DFT results

Task: estimate the TASK result for Mn2Hg2STe3 (space group R3m) (remark: another spin order may be lower).
Answer: magnetic moment 9.98 μB per formula unit